Computed values

| compound | symmetry | case | functional | remark | result |
|---|---|---|---|---|---|
| skutterudite IrP<sub>3</sub> | No. 204 | Ge substitutional on P (Ge<sub>P</sub>), defect formation energy minimized over growth conditions | r²SCAN with HSE06 band edges | - | defect formation energy ΔH<sub>D</sub>,q (q = 0, E<sub>F</sub> = E<sub>V</sub>) 0.14 eV; defect formation energy ΔH<sub>D</sub>,q (q = -1, E<sub>F</sub> = E<sub>V</sub>) 0.15 eV |
| Rb<sub>3</sub>AuGe<sub>4</sub> | No. 59 | N substitutional on Ge (N<sub>Ge</sub>), defect at 4f (0.55, 0.25, 0.56), synthesis conditions under which it forms most readily | r²SCAN with HSE06 band edges | - | defect formation energy ΔH<sub>D</sub>,q (q = +1, E<sub>F</sub> = E<sub>V</sub>) 1.58 eV |
| beta-Li<sub>3</sub>PO<sub>4</sub> | - | H at an interstitial site (H<sub>i</sub>), defect formation energy minimized over growth conditions | r²SCAN with HSE06 band edges | - | defect formation energy ΔH<sub>D</sub>,q (q = +1, E<sub>F</sub> = E<sub>V</sub>) -1.51 eV; defect formation energy ΔH<sub>D</sub>,q (q = 0, E<sub>F</sub> = E<sub>V</sub>) 3.57 eV; defect formation energy ΔH<sub>D</sub>,q (q = -1, E<sub>F</sub> = E<sub>V</sub>) 8.14 eV |
| Cd<sub>3</sub>(AsO<sub>4</sub>)<sub>2</sub> | No. 14 | Li substitutional on Cd (Li<sub>Cd</sub>), 4e site, x = 0.36, y = 0.69, z = 0.63, in the growth limit that most favours the defect | r²SCAN with HSE06 band edges | further charges may be stable | defect formation energy ΔH<sub>D</sub>,q (q = +1, E<sub>F</sub> = E<sub>V</sub>) 2.01 eV; defect formation energy ΔH<sub>D</sub>,q (q = 0, E<sub>F</sub> = E<sub>V</sub>) 2.04 eV; defect formation energy ΔH<sub>D</sub>,q (q = -1, E<sub>F</sub> = E<sub>V</sub>) 3.20 eV |